| formula | symmetry | method | site-averaged Ni spin moment (incl. induced contributions) [Bohr magnetons] |
|---|---|---|---|
| CaNiSc$_{4}$O$_{8}$ | No. 160 | r²SCAN+U | 2 |